First-principles data

[r2SCAN+U+rVV10] Cr2TlRb3Br9 in P-3m1: states at Fermi level with spin-orbit coupling = 0.08 per eV per atom
[DFT (r2SCAN)] Ga2Pt4Sr3 in C2/m: states at Fermi level with spin-orbit coupling = 0.36 per eV per atom
[DFT (r2SCAN)] Sn2AuPd in P-3m1: states at Fermi level with spin-orbit coupling = 0.33 per eV per atom
[DFT (r2SCAN)] LaYSn in I4/mmm: states at Fermi level with spin-orbit coupling = 0.56 per eV per atom
[DFT (r2SCAN)] cubic Laves phase Au2Na: states at Fermi level with spin-orbit coupling = 0.25 per eV per atom
[DFT (r2SCAN)] Fe4Pt5Ga in P4/mmm: states at Fermi level with spin-orbit coupling = 0.52 per eV per atom
[DFT (r2SCAN)] Al3Ir2Sr in Cmcm: states at Fermi level with spin-orbit coupling = 0.40 per eV per atom
[DFT (r2SCAN)] La4Pd12Au in Im-3m: states at Fermi level with spin-orbit coupling = 0.25 per eV per atom
[DFT (r2SCAN)] Ca2AgAu4Sn3 in P-4m2: states at Fermi level with spin-orbit coupling = 0.37 per eV per atom
[DFT (r2SCAN)] CoPaPN in P4/nmm: states at Fermi level with spin-orbit coupling = 0.68 per eV per atom
[DFT (r2SCAN)] Ta6O in C2/m: states at Fermi level with spin-orbit coupling = 0.52 per eV per atom, cohesive energy with spin-orbit coupling = 7.47 eV/atom
[DFT (r2SCAN)] SnCo3La2 in R-3m: states at Fermi level with spin-orbit coupling = 0.74 per eV per atom
[DFT (r2SCAN)] BiGa4Pd15 in P4/mmm: states at Fermi level with spin-orbit coupling = 0.64 per eV per atom
[DFT (r2SCAN)] Ca2PtSn2 in C2/m: states at Fermi level with spin-orbit coupling = 0.35 per eV per atom
[DFT (r2SCAN)] Ru3Pu5 in I4/mcm: states at Fermi level with spin-orbit coupling = 1.64 per eV per atom
[DFT (r2SCAN)] Ti10Ga3Sb3 in P-62m: states at Fermi level with spin-orbit coupling = 0.61 per eV per atom
[r2SCAN+rVV10] Au2BaSb2 in P4/nmm: states at Fermi level with spin-orbit coupling = 0.41 per eV per atom
[DFT (r2SCAN)] Sr2Ga2Sn3 in C2/m: states at Fermi level with spin-orbit coupling = 0.31 per eV per atom
[DFT (r2SCAN)] In3ZnAu4Sr2 in P-4m2: states at Fermi level with spin-orbit coupling = 0.48 per eV per atom
[DFT (r2SCAN)] Al9Ir2Sr in I41/amd: states at Fermi level with spin-orbit coupling = 0.45 per eV per atom
[DFT (r2SCAN)] La2Pt5Ga3 in Ibam: states at Fermi level with spin-orbit coupling = 0.52 per eV per atom
[DFT (r2SCAN)] AlHfIr2 in P4/mmm: states at Fermi level with spin-orbit coupling = 0.24 per eV per atom, cohesive energy with spin-orbit coupling = 6.60 eV/atom
[DFT (r2SCAN)] CuNpAs2 in P4/nmm: states at Fermi level with spin-orbit coupling = 0.37 per eV per atom
[r2SCAN+rVV10] Bi2Eu3S4F4 in I4/mmm: states at Fermi level with spin-orbit coupling = 1.27 per eV per atom